crystal	symmetry	functional	result
GeSi$_{3}$	Fmm2	PET-MAD-S 1.6 (machine-learned potential)	unit cell volume 350.8 Å³; number of formula units Z 4; volume per atom 21.92 Å³
Al$_{5}$CuNi	R3m	EAM (force field)	volume of the conventional unit cell (hexagonal axes) 321.0 Å³; number of atoms in the cell 21
Au$_{2}$O$_{7}$Sr$_{5}$	C2/m	r²SCAN	conventional cell volume 919.0 Å³; number of atoms in the cell 56
ScAuPd4	F-43m	r²SCAN	unit-cell volume 398.1 Å³; number of formula units Z 4
Co$_{7}$Ni$_{2}$	P$\bar{3}$1m	PBEsol	volume of the conventional unit cell 93.51 Å³; number of formula units Z 1
chalcopyrite CuInS$_{2}$	I$\bar{4}$2d	HSE06	unit cell volume (Z = 4) 344.5 Å³; volume per atom 21.53 Å³
Cu2CrSiSe4	I-42m	PET-OMat-S (machine-learned potential)	volume of the unit cell 350.7 Å³; number of formula units Z 2
PtS$_{3}$Si	C2/m	r²SCAN+rVV10	conventional cell volume 417.0 Å³; number of formula units Z 4; volume per atom 20.85 Å³
VTaN2	Imm2	PET-OMat-S (machine-learned potential)	unit cell volume 78.84 Å³; number of atoms in the cell 8
KO$_{6}$ScTi$_{2}$	Amm2	r²SCAN	conventional cell volume 558.0 Å³; number of formula units Z 4
Cl$_{4}$F$_{2}$K$_{2}$Se	I4/mmm	HSE06	volume of the unit cell (Z = 2) 451.5 Å³; volume per atom 25.09 Å³
Cl$_{5}$Hf$_{2}$O	I4/mmm	PBEsol	volume of the unit cell (Z = 2) 429.5 Å³
CIn$_{2}$S	I$\bar{4}$2d	WC	cell volume (16 atoms) 325.4 Å³; volume per atom 20.34 Å³
AsMg$_{6}$Sb$_{3}$	R$\bar{3}$m	SevenNet-0 (machine-learned potential)	unit cell volume (hexagonal axes) 832.0 Å³; number of formula units Z 3; volume per atom 27.73 Å³
Ag$_{3}$O$_{4}$Sb	P$\bar{4}$3n	HSE06	volume of the unit cell (Z = 2) 253.6 Å³
chalcopyrite AgAlS$_{2}$	-	revTPSS	conventional cell volume (Z = 4) 339.8 Å³; volume per atom 21.24 Å³
Li10Ge5IrO18	C2	r²SCAN	unit cell volume (68 atoms) 620.8 Å³; volume per atom 9.130 Å³
La$_{2}$SeSn	P4/mmm	PBEsol	conventional cell volume 123.2 Å³; number of formula units Z 1; volume per atom 30.81 Å³
Co$_{8}$Fe$_{4}$GeSi$_{3}$	Pm$\bar{3}$m	PBEsol	unit cell volume 172.8 Å³; number of atoms in the cell 16; volume per atom 10.80 Å³
AsNiSb	Pbca	r²SCAN	unit cell volume (Z = 8) 440.9 Å³; volume per atom 18.37 Å³
HfPt2S6	C2/m	rev-vdW-DF2	volume of the unit cell (18 atoms) 372.4 Å³
As$_{2}$Ca$_{4}$CsRb$_{3}$Sb$_{2}$	I4mm	vdW-DF2	conventional cell volume (24 atoms) 974.4 Å³; volume per atom 40.60 Å³
SSe$_{3}$SnW	Pm	rVV10	unit cell volume (6 atoms) 149.3 Å³
Ca$_{2}$Pb	Fm$\bar{3}$m	PET-OMat-S (machine-learned potential)	unit cell volume 445.8 Å³; number of formula units Z 4
Ag$_{4}$MgSr	F$\bar{4}$3m	r²SCAN	unit cell volume (Z = 4) 517.7 Å³; volume per atom 21.57 Å³
HfSnZr	P4/nmm	r²SCAN	unit cell volume (6 atoms) 136.2 Å³
AlGaInPtSc$_{4}$	R3m	r²SCAN	volume of the unit cell (hexagonal axes, Z = 3) 472.7 Å³
Mo	-	LDA	conventional cell volume (2 atoms) 30.34 Å³
MoSe$_{4}$W	P$\bar{6}$m2	MACE-MPA-0+D3(BJ) (machine-learned potential)	volume of the unit cell 122.9 Å³; number of formula units Z 1; volume per atom 20.48 Å³
β-NaFeO2-type MgN$_{2}$Si	-	PBE+D3(BJ)	unit cell volume (16 atoms) 170.8 Å³
MgPb$_{3}$S$_{2}$Se$_{2}$	R$\bar{3}$m	PBEsol	volume of the unit cell (hexagonal axes, 24 atoms) 598.4 Å³
CsORb	Pmn2$_{1}$	r²SCAN	unit cell volume 176.9 Å³; number of formula units Z 2; volume per atom 29.49 Å³